- PdNiGe2 in Pmn21, (100) surface, 3.6 Å film: GGA-PBEsol density of states within about 0.2 eV of the Fermi energy 0.573 states/eV per atom
- YGa2 in P6/mmm, on the lattice of YSi2: LDA density of states within about 0.2 eV of the Fermi energy 0.412 states/eV per atom, avg. Fermi velocity v_F 6.210 10⁵ m/s
- epsilon-hafnium dihydride in I4/mmm, #139, (001) biaxial strain, ε_∥ = +1.6%, ε_⊥ = 0: LDA density of states within about 0.2 eV of the Fermi energy 0.159 states/eV per atom, avg. Fermi velocity v_F 5.231 10⁵ m/s, polarization-averaged intraband plasma energy 4.042 eV, intraband plasma frequency ω_p (E ∥ ab) 3.999 eV, c-axis Drude plasma frequency 4.125 eV, orientation-averaged ρλ product 19.05 10⁻¹⁶ Ω m²
- Ru3Al in Fm-3m: vdW-DF-C09 density of states within about 0.2 eV of the Fermi energy 0.988 states/eV per atom, avg. Fermi velocity v_F 2.121 10⁵ m/s, electron spin polarization in an energy window around E_F -2.65 %, maximum atom-resolved spin moment 0.811 μB
- α-Ta2C in P-3m1: optB88-vdW density of states within about 0.2 eV of the Fermi energy 0.241 states/eV per atom
- YNi2Si2 in I4/mmm, #139: PBE+SOC density of states within about 0.2 eV of the Fermi energy 0.616 states/eV per atom
- AuGa2 in Fm-3m, +2.4% uniaxial strain along [001]: WC density of states within about 0.2 eV of the Fermi energy 0.309 states/eV per atom, avg. Fermi velocity v_F 11.25 10⁵ m/s, strain energy per atom 1.072 meV atom⁻¹, stress along the uniaxial loading direction (positive for tension) 0.780 GPa
- Ag in Im-3m: MS2 (remark: doubtful) density of states within about 0.2 eV of the Fermi energy 0.277 states/eV per atom
- ZrTiVN in P-6m2, -1% biaxial strain in the (0001) plane: GGA-PBEsol density of states within about 0.2 eV of the Fermi energy 1.113 states/eV per atom, strain energy per atom 3.189 meV atom⁻¹, avg. in-plane stress (+ = tension) -3.666 GPa
- alpha-MoSi2 in I4/mmm, +0.8% uniaxial strain along [110]: GGA-PBE density of states within about 0.2 eV of the Fermi energy 0.085 states/eV per atom, strain energy per atom 1.078 meV atom⁻¹, stress along the uniaxial loading direction (positive for tension) 3.285 GPa
- L12 scandium trialuminide in Pm-3m, #221, 15 GPa: LDA density of states within about 0.2 eV of the Fermi energy 0.268 states/eV per atom, avg. Fermi velocity v_F 8.427 10⁵ m/s
- antiperovskite Ni3CdN, +1% isotropic strain within the (001) plane: AM05 density of states within about 0.2 eV of the Fermi energy 0.660 states/eV per atom, strain energy per atom 2.339 meV atom⁻¹, avg. in-plane stress (+ = tension) 3.374 GPa
- hexagonal diamond Sn in P63/mmc: GGA-PBEsol (remark: doubtful) density of states within about 0.2 eV of the Fermi energy 0.052 states/eV per atom
- ordered Hf0.5Zr0.5C in P4/nmm, #129: GGA-PBEsol density of states within about 0.2 eV of the Fermi energy 0.145 states/eV per atom
- NaTl-type LiCd in Fd-3m, #227: r²SCAN density of states within about 0.2 eV of the Fermi energy 0.307 states/eV per atom, avg. Fermi velocity v_F 11.03 10⁵ m/s
- AgHgS in Cmcm, #63: GGA-PBEsol density of states within about 0.2 eV of the Fermi energy 0.382 states/eV per atom
- B1 yttrium monoselenide, (001) biaxial strain, ε_∥ = +2%, ε_⊥ = 0: GGA-PBE density of states within about 0.2 eV of the Fermi energy 0.539 states/eV per atom, avg. Fermi velocity v_F 7.742 10⁵ m/s, strain energy per atom 11.76 meV atom⁻¹, avg. in-plane stress (+ = tension) 3.770 GPa
- Rh3Ag in P4/mmm: GGA-PBEsol density of states within about 0.2 eV of the Fermi energy 1.010 states/eV per atom, avg. Fermi velocity v_F 4.011 10⁵ m/s, isotropic shear modulus μ (Hill approximation) 108.2 GPa, Young's modulus (Voigt–Reuss–Hill average) 279.6 GPa, stiffness matrix element C11 418.6 GPa, stiffness matrix element C12 109.8 GPa
- Ta2Si in I4/mcm: r²SCAN density of states within about 0.2 eV of the Fermi energy 0.505 states/eV per atom, polarization-averaged intraband plasma energy 3.578 eV, intraband plasma frequency ω_p (E ∥ ab) 3.295 eV, c-axis Drude plasma frequency 4.088 eV, orientation-averaged ρλ product 17.04 10⁻¹⁶ Ω m², in-plane ρλ product 18.25 10⁻¹⁶ Ω m²
- Au2CuIn in P-6m2, #187: revPBE density of states within about 0.2 eV of the Fermi energy 0.286 states/eV per atom
- MgAu in Pm-3m, on the lattice of MgPd: GGA-PBEsol density of states within about 0.2 eV of the Fermi energy 0.247 states/eV per atom, avg. Fermi velocity v_F 13.23 10⁵ m/s, polarization-averaged intraband plasma energy 9.167 eV, orientation-averaged ρλ product 8.302 10⁻¹⁶ Ω m²
- NaAg2 in Fd-3m, +1.5% biaxial strain in the (001) plane: r²SCAN density of states within about 0.2 eV of the Fermi energy 0.272 states/eV per atom, polarization-averaged intraband plasma energy 6.160 eV, intraband plasma frequency ω_p (E ∥ ab) 6.159 eV, c-axis Drude plasma frequency 6.161 eV, orientation-averaged ρλ product 13.51 10⁻¹⁶ Ω m², in-plane ρλ product 13.40 10⁻¹⁶ Ω m²
- MoAg in P4/nmm, #129: r²SCAN density of states within about 0.2 eV of the Fermi energy 0.751 states/eV per atom, avg. Fermi velocity v_F 4.306 10⁵ m/s, polarization-averaged intraband plasma energy 5.543 eV, intraband plasma frequency ω_p (E ∥ ab) 5.641 eV, c-axis Drude plasma frequency 5.341 eV, orientation-averaged ρλ product 9.288 10⁻¹⁶ Ω m²
- body-centered cubic sodium, -1% isotropic strain within the (110) plane: GGA-PBEsol density of states within about 0.2 eV of the Fermi energy 0.456 states/eV per atom, avg. Fermi velocity v_F 10.72 10⁵ m/s, polarization-averaged intraband plasma energy 6.046 eV, orientation-averaged ρλ product 13.92 10⁻¹⁶ Ω m², strain energy per atom 0.133 meV atom⁻¹, avg. in-plane stress (+ = tension) -0.112 GPa [experiment: unstrained Na (Im-3m): plasma energy 5.91 eV (from optical plasma edge, core polarisation neglected)]
- AlB2-type zirconium diboride: r²SCAN density of states within about 0.2 eV of the Fermi energy 0.099 states/eV per atom
- Nb2BAs in P63/mmc, #194: PW91 density of states within about 0.2 eV of the Fermi energy 0.294 states/eV per atom
- γ-titanium aluminide: GGA-PBEsol density of states within about 0.2 eV of the Fermi energy 0.907 states/eV per atom, avg. Fermi velocity v_F 3.679 10⁵ m/s, polarization-averaged intraband plasma energy 4.936 eV, intraband plasma frequency ω_p (E ∥ ab) 5.124 eV, c-axis Drude plasma frequency 4.538 eV, orientation-averaged ρλ product 8.616 10⁻¹⁶ Ω m²
- TaVN in P4/nmm, #129: RPBE density of states within about 0.2 eV of the Fermi energy 0.460 states/eV per atom
- L12 TiPd3, uniaxial strain ε = +0.8% along [001]: vdW-DF-cx (remark: doubtful) density of states within about 0.2 eV of the Fermi energy 0.351 states/eV per atom
- Zr3NbN4 in Pm-3m, #221: LDA density of states within about 0.2 eV of the Fermi energy 0.397 states/eV per atom
- Pt2Ga3 in P-3m1, #164: LAK density of states within about 0.2 eV of the Fermi energy 0.212 states/eV per atom
- NbMo in Pm-3m: GGA-PBEsol density of states within about 0.2 eV of the Fermi energy 0.572 states/eV per atom, avg. Fermi velocity v_F 8.624 10⁵ m/s, isotropic shear modulus μ (Hill approximation) 87.60 GPa, Young's modulus (Voigt–Reuss–Hill average) 233.7 GPa, Poisson's ratio (Voigt–Reuss–Hill average) 0.334, polycrystalline longitudinal sound velocity 6.032 km s⁻¹